When Ir₅La₂B₄ (space group Fmmm) is calculated with DFT (r2SCAN), the distance between the nearest iridium and boron atoms is 2.14 angstrom and the distance between the nearest lanthanum and boron atoms is 3.07 angstrom.

When IrCa₄(110) surface (space group I4₁/amd) (top layer 2 Ca, then Ir) is calculated with DFT (r2SCAN), the Ca surface-atom displacement along the outward normal, referenced to the slab center is 0.20 angstrom.